Computed values

Mn4Ru3Ga2 in P-1 by r2SCAN -> conventional cell volume 247.5 Å³, number of atoms in the cell 18
γ-TiAl by PBE+rVV10L -> conventional cell volume (2 atoms) 32.22 Å³, volume per atom 16.11 Å³
Pt2WO5 in Pmma, no. 51 by r2SCAN -> conventional cell volume (16 atoms) 218.2 Å³
Sn4ZrS4Se6 in P3m1, no. 156 by rVV10 -> conventional cell volume (15 atoms) 382.8 Å³, volume per atom 25.52 Å³
MoReS2Se2 in Pm by PBE+D3(BJ) -> conventional cell volume 221.8 Å³, number of atoms in the cell 12, volume per atom 18.48 Å³
PdIn2 in I4/mcm, no. 140 by mBEEF -> conventional cell volume (12 atoms) 244.3 Å³
KLaSTe in R3m, no. 160 by MACE-MPA-0 (machine-learned potential) -> conventional cell volume (hexagonal axes, 12 atoms) 412.9 Å³
HoBe13 in Fm-3c by r2SCAN -> conventional cell volume 1049 Å³, number of formula units Z 8, volume per atom 9.370 Å³